- BaScAgSe3 (No. 11): PBEsol volume of the unit cell (12 atoms) 298.8 Å³
- body-centered cubic Au: PBEsol volume of the unit cell 34.05 Å³, number of atoms in the cell 2
- NbV5C3 (No. 12): r2SCAN volume of the unit cell (Z = 4) 418.0 Å³
- WCu2Al (No. 99): LDA volume of the unit cell (4 atoms) 51.00 Å³